Computed values

Compound, Symmetry, Functional, Result
MgIn2ZnF6, No. 225, PET-MAD-S 1.6 (machine-learned potential), unit cell volume 550.2 Å³; number of atoms in the cell 40
FePd2S2, No. 72, PET-OMat-S (machine-learned potential), unit cell volume (20 atoms) 290.7 Å³
La3LuBiSb3, Amm2, GAM, unit cell volume 568.6 Å³; number of formula units Z 2
Ti2InN, No. 166, DFT-r2SCAN, unit cell volume (hexagonal axes) 172.1 Å³; number of atoms in the cell 12
HfTaTi2Si4, No. 47, DFT-PBE, volume of the conventional unit cell 125.9 Å³; number of formula units Z 1; volume per atom 15.73 Å³
ZrTiO4 (zirconium titanate), No. 18, PET-OMat-S (machine-learned potential), volume of the conventional unit cell (12 atoms) 139.5 Å³
La4BiPS2, P2/m, r2SCAN+rVV10, conventional cell volume 228.3 Å³; number of atoms in the cell 8
CaGa2P2, No. 194, WC, unit cell volume (10 atoms) 208.9 Å³